lithium mercury aluminum phosphide (Li2Hg2AlP3) [Imm2, #44]
functional: r2SCAN
density: 5.76 g/cm³
cohesive energy: 2.65 eV/atom

W2Se3S [P-6m2, #187]
functional: optB86b-vdW
density: 8.46 g/cm³

SnNa2TeO6 [P6_322, #182]
functional: r2SCAN
density: 4.82 g/cm³
energy above competing phases: -27 meV/atom
cohesive energy: 4.15 eV/atom

CoMnO4H [P2_1, #4]
functional: r2SCAN+U
density: 5.38 g/cm³
energy above competing phases: 40 meV/atom

intermetallic TiTa8 [I4/mmm, #139]
functional: r2SCAN
density: 15.40 g/cm³
cohesive energy: 7.56 eV/atom
states at Fermi level: 1.52 per eV per atom

mercury chloride (Hg2Cl) [I4/mmm, #139]
functional: r2SCAN+rVV10
density: 9.08 g/cm³
cohesive energy: 1.39 eV/atom
states at Fermi level: 0.03 per eV per atom

Zr2HfO5Te [P-3m1, #164]
functional: r2SCAN+rVV10
density: 7.54 g/cm³
energy above competing phases: 90 meV/atom
cohesive energy: 7.21 eV/atom

RaNaSF [P4/nmm, #129]
functional: r2SCAN
density: 5.20 g/cm³
energy above competing phases: 40 meV/atom
cohesive energy: 4.16 eV/atom

RbAu3Se2 [P-3m1]
functional: r2SCAN+rVV10
density: 8.29 g/cm³
energy above competing phases: 24 meV/atom
cohesive energy: 3.38 eV/atom

Mn4SeS3 [P-6m2]
functional: r2SCAN
density: 4.63 g/cm³
energy above competing phases: 35 meV/atom
cohesive energy: 4.08 eV/atom

CsTaB2O6 [Amm2]
functional: r2SCAN+rVV10
density: 4.94 g/cm³
cohesive energy: 6.70 eV/atom

lithium potassium molybdate (KLiMoO4) [P6_3, #173]
functional: PBE
density: 2.67 g/cm³
energy above competing phases: -3 meV/atom
cohesive energy: 5.22 eV/atom

yttrium cobalt carbide (YCoC2) [Cc, #9]
functional: PBE
density: 5.89 g/cm³
energy above competing phases: -105 meV/atom
cohesive energy: 6.59 eV/atom
states at Fermi level: 0.35 per eV per atom

CaOsRh2B2 [Cmmm]
functional: r2SCAN
density: 9.65 g/cm³
energy above competing phases: 71 meV/atom
cohesive energy: 6.09 eV/atom
states at Fermi level: 0.37 per eV per atom

SrRu3C [Pm-3m]
functional: r2SCAN
density: 9.02 g/cm³
cohesive energy: 5.26 eV/atom
states at Fermi level: 0.85 per eV per atom

half-Heusler SnPtTi, treated as non-magnetic
functional: r2SCAN
density: 10.14 g/cm³
cohesive energy: 5.48 eV/atom

Rb2TlSbSe3 [P213]
functional: r2SCAN+rVV10
density: 5.05 g/cm³
energy above competing phases: -2 meV/atom
cohesive energy: 3.02 eV/atom

lithium nitridoferrate(II) (Li4FeN2) [Immm, #71]
functional: r2SCAN
density: 2.09 g/cm³
cohesive energy: 3.29 eV/atom

thallium monosulfide (TlS) [I4/mcm, #140]
functional: PBE
density: 7.04 g/cm³
energy above competing phases: 53 meV/atom
cohesive energy: 2.74 eV/atom
observed: density 7.62 g/cm³ (tetragonal)

cesium bismuth fluoride (Cs2BiF6) [Fm-3m, #225]
functional: r2SCAN
density: 4.81 g/cm³
cohesive energy: 3.61 eV/atom

double perovskite barium indium tantalate
functional: r2SCAN
density: 7.72 g/cm³
energy above competing phases: -88 meV/atom
cohesive energy: 6.11 eV/atom

beta-AgLi [Pm-3m, #221]
functional: PBEsol
density: 6.334 g/cm³
mean distance to the nearest neighbour: 2.694 Å
lattice constant a: 3.111 Å
mean distance from the Li site to its 8 nearest neighbours: 2.694 Å
observed: density 5.99 g/cm³ (CsCl type), a = 3.169 Å (CsCl type (B2), at 49.88 at.% Li, X-ray diffraction)

gadolinium palladium hydride (GdPd3H) [P4mm, #99]
functional: r2SCAN
density: 10.98 g/cm³
cohesive energy: 4.40 eV/atom
states at Fermi level: 0.22 per eV per atom

Ge4As3P5 [Cm]
functional: r2SCAN+rVV10
density: 3.95 g/cm³
energy above competing phases: 8 meV/atom
cohesive energy: 3.62 eV/atom